formula; space group; functional; result
CsNa2CuS2; I4/mmm, #139; DFT (LDA); unit cell volume (12 atoms) 311.0 Å³
SnGe3Pb8; P3m1, #156; DFT (LDA); "unit-cell volume 423.4 Å³; number of atoms in the cell 12"
InAl3As4; I4/mmm, #139; MACE-MPA-0 (machine-learned potential); "unit cell volume 316.6 Å³; number of atoms in the cell 16"
LiAuI2; I-42d, #122; DFT-PBE; "volume of the unit cell 545.0 Å³; number of formula units Z 4; volume per atom 34.06 Å³"
Li3Zn2SbO6; C2/m; DFT-PBE; volume of the unit cell (Z = 2) 240.4 Å³
La2MnIrN4; P4/mmm, #123; DFT-r2SCAN; cell volume V (Z = 1) 117.9 Å³
Zn8S7Se; P3m1; DFT-PBEsol; cell volume (16 atoms) 313.5 Å³
zinc-blende ZnS; F-43m; TPSS; volume of the unit cell (Z = 4) 160.1 Å³